First-principles data

## BaSr7Ti8O24 (Pm-3m, No. 221), partner: Ag(001), face: (1 0 0)
r²SCAN results
r²SCAN adhesion energy per unit area on silver (001): 0.67 J/m^2